First-principles data

[r2SCAN+U] rhombohedral USr3NaO6 (R-3c, rhombohedral): valence-band separation Ev1 − Ev2 within the VBM spin channel = 0.00 eV, energy distance to the opposite-spin VBM = 1.44 eV
[r2SCAN+U] monoclinic NiAgP4O12 (C2/c, monoclinic): valence-band separation Ev1 − Ev2 within the VBM spin channel = 0.00 eV
[r2SCAN+U] AgMnAuO4 (Imma): valence-band separation Ev1 − Ev2 within the VBM spin channel = 0.08 eV
[DFT (r2SCAN)] monoclinic OsLiRb3O4 (C2/c, monoclinic): valence-band separation Ev1 − Ev2 within the VBM spin channel = 0.00 eV
[DFT (r2SCAN)] hexagonal CmHTe (P-6m2, hexagonal): valence-band separation Ev1 − Ev2 within the VBM spin channel = 0.26 eV
[r2SCAN+rVV10] cubic EuLiFr2Br6 (Fm-3m, cubic): valence-band separation Ev1 − Ev2 within the VBM spin channel = 0.00 eV
[r2SCAN+rVV10] triclinic C12H20Cl8N2Ni3O2 (P-1, triclinic): valence-band separation Ev1 − Ev2 within the VBM spin channel = 0.05 eV
[DFT (r2SCAN)] monoclinic FeCu4Ge2S7 (C2, monoclinic): valence-band separation Ev1 − Ev2 within the VBM spin channel = 0.02 eV
[r2SCAN+rVV10] UOI3 (C2/m): valence-band separation Ev1 − Ev2 within the VBM spin channel = 0.01 eV
[r2SCAN+rVV10] cubic TcRb2I6 (Fm-3m, cubic): valence-band separation Ev1 − Ev2 within the VBM spin channel = 0.00 eV
[r2SCAN+U] CaMoO3 (P21/c): valence-band separation Ev1 − Ev2 within the VBM spin channel = 0.02 eV
[r2SCAN+rVV10] tetragonal PdFr2Br5 (P4/mmm, tetragonal): valence-band separation Ev1 − Ev2 within the VBM spin channel = 0.93 eV
[r2SCAN+rVV10] triclinic C13H18Cl2FeN4O (P1, triclinic): valence-band separation Ev1 − Ev2 within the VBM spin channel = 2.66 eV, energy distance to the opposite-spin VBM = 1.26 eV
[r2SCAN+U] monoclinic UKBr5 (C2/c, monoclinic): valence-band separation Ev1 − Ev2 within the VBM spin channel = 0.00 eV
[DFT (r2SCAN)] monoclinic Pu2AgLi3Se6 (C2/m, monoclinic): valence-band separation Ev1 − Ev2 within the VBM spin channel = 0.17 eV
[r2SCAN+U] orthorhombic MnY2Ge4O12 (Cmme, orthorhombic): valence-band separation Ev1 − Ev2 within the VBM spin channel = 1.18 eV
[r2SCAN+U] triclinic Fe2B2O5 (P-1, triclinic): valence-band separation Ev1 − Ev2 within the VBM spin channel = 0.00 eV
[r2SCAN+U+rVV10] hexagonal VRbBr3 (P63/mmc, hexagonal): valence-band separation Ev1 − Ev2 within the VBM spin channel = 0.00 eV
[r2SCAN+rVV10] orthorhombic Ga4AuS7 (Pmn21, orthorhombic): valence-band separation Ev1 − Ev2 within the VBM spin channel = 0.00 eV
[r2SCAN+U+rVV10] trigonal Mn2TlCs3Cl8 (P-3m1, trigonal): valence-band separation Ev1 − Ev2 within the VBM spin channel = 0.29 eV
[DFT (r2SCAN)] Rb4NpPu3O12 (Immm): valence-band separation Ev1 − Ev2 within the VBM spin channel = 0.08 eV
[r2SCAN+U+rVV10] trigonal Mn2Rb3GeCl9 (P-3m1, trigonal): valence-band separation Ev1 − Ev2 within the VBM spin channel = 0.98 eV
[r2SCAN+U] orthorhombic Co2MgAgF8 (Amm2, orthorhombic): valence-band separation Ev1 − Ev2 within the VBM spin channel = 0.06 eV
[DFT (r2SCAN)] Dy2Tc2O7 (Fd-3m): valence-band separation Ev1 − Ev2 within the VBM spin channel = 0.00 eV